DFT-r2SCAN predicts that amorphous Si51Ca49 oxynitride with 34% N (remark: a learned potential made the glass) has a static dielectric constant of 10.921.
r²SCAN+U gives Ba₄Sn₃MoO₁₂ in I4/mmm, tetragonal an energy above hull of 12 meV/atom, a density of 7.07 g/cm³ and a formation energy with spin-orbit coupling of -2.558 eV/atom.
DFT-r2SCAN predicts that Cs₄Ca₃F₁₀ in I4/mmm, tetragonal has an electron density of states mass of 0.63 m_e, an effective density of conduction states at 300 K of 1.3e+19 per cm³, a distance to the next conduction band of 0.35 eV, a hole mass of 4.4 m_e, a hole density of states mass of 9.3 m_e and an effective density of valence states at 300 K of 7.1e+20 per cm³.
DFT-PBEsol predicts that Y₂ScN₃(010) in Immm, orthorhombic (9.5 Å film) has a surface energy of 1.12 J/m².
HSE06 with spin–orbit coupling gives CdAlBiTe in R3m a undoped Seebeck coefficient (300 K) of -87 μV/K, a undoped Seebeck coefficient (600 K) of -70 μV/K and a undoped Seebeck coefficient (900 K) of -68 μV/K.
r²SCAN+rVV10 gives a film of ZnSiO₃(110) on Rb₂O(100) a work of separation of 0.417 J/m², a shortest distance across of 2.75 Å and an interface dipole of 2.71 eV.
r²SCAN with HSE06 band edges predicts that nitrogen incorporated on the oxygen sublattice (NO) in Sr₄AlNbO₈ in P2₁/c, monoclinic (site 4e at 0.05 0.71 0.87) has a transition level above valence band (0/-1) of 1.78 eV and a transition level below conduction band (0/-1) of 2.82 eV.
DFT-r2SCAN predicts that LaIn₃ in I4/mmm, tetragonal has a resistivity times mean free path along worst axis of 16.6 ×10⁻¹⁶ Ω m².